{"formula": "TiIr2", "sg": "Cmmm", "xc": "r2SCAN meta-GGA", "Ti–Ir nearest-neighbor distance [Å]": 2.65}